tetragonal Cs$_{5}$AuS$_{2}$Se in P4/mmm; DFT (PBEsol); E$_{f}$ -0.89 eV atom⁻¹
trigonal zinc hexafluorozirconate in P-31c; DFT-LDA (remark: doubtful: it includes the strain energy of another functional's geometry); E$_{f}$ -3.40 eV atom⁻¹
tetragonal Mo$_{5}$Rh$_{4}$Pd in P4/mmm; r2SCAN meta-GGA; E$_{f}$ -0.14 eV atom⁻¹
Mg3Sc4Zr in P4/mmm; r2SCAN+rVV10+SOC; E$_{f}$ -0.04 eV atom⁻¹
cubic MgZrPdCd in F-43m; r2SCAN meta-GGA; E$_{f}$ -0.41 eV atom⁻¹
BaCaAu2P2 in P-3m1; DFT (PBEsol); E$_{f}$ -0.93 eV atom⁻¹
cubic Cu$_{3}$CrS$_{4}$ in P-43m; r2SCAN meta-GGA; E$_{f}$ -0.50 eV atom⁻¹
monoclinic Y$_{3}$RhPt in P2$_{1}$/c; r2SCAN meta-GGA; E$_{f}$ -0.93 eV atom⁻¹
triclinic C$_{10}$H$_{9}$CuN$_{2}$O$_{8}$ in P-1; r2SCAN+rVV10; E$_{f}$ -0.59 eV atom⁻¹
Ni5PbAs in P4/mmm; HSE06 hybrid DFT; E$_{f}$ -0.10 eV atom⁻¹
Ni3In2Bi in P63/mmc; OFR2 (remark: doubtful: it includes the strain energy of another functional's geometry); E$_{f}$ -0.12 eV atom⁻¹
SmMn2Ge2 in I4/mmm; r2SCAN meta-GGA; E$_{f}$ -0.62 eV atom⁻¹
monoclinic LaIrCo$_{2}$ in C2/m; optB86b-vdW (remark: doubtful: it includes the strain energy of another functional's geometry); E$_{f}$ -0.21 eV atom⁻¹
hexagonal YTaN$_{2}$ in P6$_{3}$/mmc; r2SCAN+rVV10; E$_{f}$ -1.72 eV atom⁻¹
monoclinic SbGaS$_{2}$Se in Cm; HSE06 hybrid DFT; E$_{f}$ -0.40 eV atom⁻¹
tetragonal Y$_{2}$ZrP$_{3}$ in I4/mmm; DFT (PBEsol); E$_{f}$ -1.59 eV atom⁻¹
monoclinic Zr$_{2}$Nb$_{4}$Mo$_{2}$Si$_{3}$Ge in C2; PET-OMAD-S (machine-learned potential); E$_{f}$ -0.55 eV atom⁻¹
monoclinic Ti$_{2}$NiGe$_{2}$ in C2/m; r2SCAN meta-GGA; E$_{f}$ -0.63 eV atom⁻¹
monoclinic Y$_{2}$NiPtO$_{6}$ in P2$_{1}$/c; r2SCAN+U; E$_{f}$ -2.50 eV atom⁻¹
tetragonal CaRhPtGa$_{2}$ in I-4m2; r2SCAN meta-GGA; E$_{f}$ -0.85 eV atom⁻¹
rhombohedral Rb$_{6}$IrF$_{12}$ in R-3; r2SCAN meta-GGA; E$_{f}$ -2.37 eV atom⁻¹
hexagonal CoNiAs in P-62m; TM; E$_{f}$ -0.25 eV atom⁻¹
orthorhombic Sc$_{3}$ON$_{2}$ in Immm; r2SCAN meta-GGA; E$_{f}$ -2.60 eV atom⁻¹
Ti2ZnIn in P4/mmm; DFT-LDA; E$_{f}$ -0.24 eV atom⁻¹